First-principles data

Al4C2SeS [I-4] by rev-vdW-DF2 => E_f -0.57 eV atom⁻¹
Rb2SiAs2 [Ibam] by r2SCAN => E_f -0.58 eV atom⁻¹
TeAsI [P3m1] by rev-vdW-DF2 => E_f -0.27 eV atom⁻¹
AlZr2Se6 [P3m1] by r2SCAN+rVV10 => E_f -1.30 eV atom⁻¹
Hf2TeO6 [C2/c] by r2SCAN+rVV10 => E_f -2.86 eV atom⁻¹
Sn2WSe4Te2 [P3m1] by r2SCAN+rVV10 => E_f -0.11 eV atom⁻¹
Ba4N2BrI [R-3m] by SCAN => E_f -1.43 eV atom⁻¹
NbSiSb [P4/nmm], no spin by r2SCAN+rVV10 => E_f -0.49 eV atom⁻¹